DFT results

δ-Al<sub>3</sub>Ni<sub>2</sub> [P-3m1, No. 164] by PET-OMat-S (machine-learned potential) → unit cell volume (Z = 1) 69.02 Å³
rock-salt YSb [Fm-3m] by DFT-r2SCAN → cell volume 239.4 Å³, number of atoms in the cell 8
RbNa<sub>2</sub>F<sub>3</sub> [Immm, No. 71] by SCAN+rVV10 → volume of the unit cell (Z = 2) 186.0 Å³
Ag6ZnSn [Pmm2] by DFT-r2SCAN → volume of the conventional unit cell 141.2 Å³, number of formula units Z 1
Fe<sub>2</sub>Al<sub>3</sub> [I4/mmm, No. 139] by DFT-PBEsol → unit cell volume (10 atoms) 120.9 Å³
PaH [Fm-3m, No. 225] by DFT-PBEsol → unit cell volume (8 atoms) 113.5 Å³
ScSb4Te2 [R-3m] by r2SCAN+D4 → unit cell volume (hexagonal axes, Z = 3) 643.6 Å³
Na<sub>2</sub>PtTe<sub>2</sub> [Cmc2<sub>1</sub>, No. 36] by DFT-r2SCAN → conventional cell volume (Z = 4) 549.4 Å³
In3BN2SbP [Cm] by DFT-r2SCAN → volume of the unit cell 299.6 Å³, number of formula units Z 2
InAl3N3P [P3m1] by SevenNet-l3i5 (machine-learned potential) → volume of the unit cell 110.8 Å³, number of formula units Z 1
La<sub>2</sub>Ni<sub>4</sub>Sb<sub>2</sub>CN [C2/m, No. 12] by DFT-PBEsol → volume of the conventional unit cell (Z = 2) 322.4 Å³
CuAu-ordered InGaSb<sub>2</sub> [P-4m2, No. 115] by DFT-PBE → unit cell volume 132.8 Å³, number of formula units Z 1
Pd5Cd [C2/m] by PET-OMat-S (machine-learned potential) → conventional cell volume (12 atoms) 192.1 Å³
α-KYbW<sub>2</sub>O<sub>8</sub> by r2SCAN+D3 → unit cell volume 612.5 Å³, number of atoms in the cell 48
B<sub>2</sub>NAs [P3m1, No. 156] by GFN1-xTB (tight binding) → unit cell volume (Z = 1) 39.05 Å³
UMn<sub>2</sub>P<sub>2</sub> [Pnma, No. 62] by DFT-r2SCAN → unit cell volume (Z = 4) 348.4 Å³
SrFe<sub>2</sub>HfO<sub>6</sub> [P-6m2, No. 187] by PET-OMat-S (machine-learned potential) → volume of the conventional unit cell (10 atoms) 142.6 Å³
Pb<sub>2</sub>SnTiO<sub>6</sub> [Amm2, No. 38] by MACE-MPA-0 (machine-learned potential) → unit cell volume (20 atoms) 275.1 Å³
Li2AlBSe4 [C2] by PET-OMat-S (machine-learned potential) → cell volume 335.7 Å³, number of atoms in the cell 16
NASICON-type MgTi<sub>4</sub>(PO<sub>4</sub>)<sub>6</sub> by DFT-r2SCAN → unit cell volume (hexagonal axes, 105 atoms) 1310 Å³
calcite-type ScBO<sub>3</sub> by vdW-DF-cx → cell volume (hexagonal axes) 298.7 Å³, number of atoms in the cell 30
In6AsSb5 [Pmm2] by DFT (LDA) → unit cell volume 395.3 Å³, number of atoms in the cell 12
KTaN<sub>2</sub> [Cm, No. 8] by DFT-r2SCAN → unit cell volume (Z = 2) 110.4 Å³
Sc<sub>2</sub>IrPtGa<sub>4</sub> [Amm2, No. 38] by DFT-r2SCAN → cell volume (Z = 2) 268.6 Å³